First-principles data

Crystal	Symmetry	Theory	Result
AgIBr6	Fm-3m	DFT-PBEsol	unit cell volume (32 atoms) 1234 Å³; volume per atom 38.56 Å³
SrCa3O4	C2/m	DFT-PBE	unit cell volume 240.6 Å³; number of formula units Z 2; volume per atom 15.04 Å³
In2Ga3P4Sb	Cm	DFT-PBEsol	unit cell volume (20 atoms) 471.8 Å³
AcSCl	F-43m	hybrid DFT (HSE06)	unit cell volume 348.2 Å³; number of formula units Z 4
NiCo3Al4	Cmmm	MACE-MPA-0 (machine-learned potential)	unit cell volume 187.2 Å³; number of formula units Z 2
zincospiroffite (Zn2Te3O8)	-	DFT (LDA)	unit cell volume 719.7 Å³; number of atoms in the cell 52
cubic AlP	-	rev-vdW-DF2	unit cell volume 165.4 Å³; number of formula units Z 4
ZrSnS2Te2	P-3m1	DFT (LDA)	unit cell volume 145.8 Å³; number of formula units Z 1; volume per atom 24.30 Å³
K2CaZnF6	P4/mmm	PET-MAD-S 1.6 (machine-learned potential)	unit cell volume (10 atoms) 152.6 Å³; volume per atom 15.26 Å³
cubic PbZrO3	Pm-3m	DFT-PBE	unit cell volume 73.32 Å³; number of atoms in the cell 5
Mg2TeSO8	P-4m2	DFT (r2SCAN)	unit cell volume 272.2 Å³; number of atoms in the cell 12; volume per atom 22.68 Å³
Hf3Zr2S5Se5	Cm	r2SCAN+D3(BJ)	unit cell volume 717.1 Å³; number of formula units Z 2
α-quartz SiO2	-	PET-OMat-S+D3(BJ) (machine-learned potential)	unit cell volume 113.8 Å³; number of formula units Z 3
AgNdS2	P2_1/c	DFT-PBE	unit cell volume (16 atoms) 354.9 Å³
Cu4Ge2Te3Se3	P1	DFT-PBEsol	unit cell volume (12 atoms) 282.9 Å³
RuRhAl	Cmcm	DFT-PBEsol	unit cell volume 164.4 Å³; number of atoms in the cell 12; volume per atom 13.70 Å³